Calculations on Al2GeTe [I-42d] with HSE06+D3 yield a calculated band gap in the presence of spin-orbit coupling of 1.40 eV and a ΔE vs. competing phases of 25 meV/atom. With DFT (r2SCAN), we obtain for RhPdBi2 [P-3m1] a calculated band gap in the presence of spin-orbit coupling of 0.00 eV. Calculations on Al3La3Sn2 [Cmcm] with DFT (r2SCAN) yield a calculated band gap in the presence of spin-orbit coupling of 0.00 eV. Calculations on Ni2Pd2Sb4Zr3 [Pm] with hybrid DFT (HSE06) yield a calculated band gap in the presence of spin-orbit coupling of 0.00 eV.